Simulation summary

We ran r2SCAN+rVV10 on orthorhombic CuInGe$_2$P$_4$ (space group P2$_1$2$_1$2$_1$, orthorhombic) and found that its formation energy is -0.17 eV/atom.
We ran r2SCAN+rVV10 on orthorhombic Rb$_4$BiH (space group Cmcm, orthorhombic) and found that its formation energy is -0.40 eV/atom.
We ran vdW-DF-cx on cubic ThO$_2$ and found that its formation energy is -4.01 eV/atom. When it is measured, the formation enthalpy is -1226.4 kJ/mol (fluorite, 298 K, combustion calorimetry).
When orthorhombic BaCu$_2$HfSe$_4$ (space group I222, orthorhombic) is calculated with PET-OMAD-S (machine-learned potential), the formation energy is -0.95 eV/atom.